[r2SCAN+SOC] BaCa(1 0 0) surface [P4/nmm, tetragonal], slab thickness = 11.7 Å: average DOS within approximately ±0.2 eV of the Fermi level = 1.327 states/eV per atom